DFT results

r2SCAN+rVV10 predicts that Fr4Ca3Br10 (space group No. 139) has a unit cell volume of 1307 Å³ and a number of atoms in the cell of 34.
DFT (LDA) predicts that Ba3CaPd (space group No. 8) has a cell volume (20 atoms) of 791.0 Å³ and a volume per atom of 39.55 Å³.